{"formula": "HfPSe", "sg": "P4/nmm", "xc": "r2SCAN+rVV10", "monolayer strain on release from the crystal [%]": -0.4, "layer-to-layer distance in the crystal [Å]": 9.17, "d_min (interlayer, atom to atom) [Å]": 3.81}